Calculated properties

We ran r²SCAN on La2Zn intermetallic (No. 62) and found that its mean Bader charge (La) is 0.79 e and its mean Bader charge (Zn) is -1.58 e.
We ran r2SCAN+U on Ba2FeNbO6 (barium ferroniobate) (No. 194) and found that its mean Bader charge (Ba) is 1.60 e, its mean Bader charge (Fe) is 1.87 e, its mean Bader charge (Nb) is 2.83 e and its mean Bader charge (O) is -1.32 e.
We ran r2SCAN+rVV10 on the calcium gallium bismuth arsenide Ca2GaBiAs (No. 11) and found that its mean Bader charge (Ca) is 1.41 e, its mean Bader charge (Ga) is -0.22 e, its mean Bader charge (Bi) is -1.00 e and its mean Bader charge (As) is -1.61 e.
We ran r²SCAN on CaLaAgGa intermetallic (No. 216) and found that its mean Bader charge (Ca) is 1.34 e, its mean Bader charge (La) is 1.30 e, its mean Bader charge (Ag) is -1.18 e and its mean Bader charge (Ga) is -1.46 e.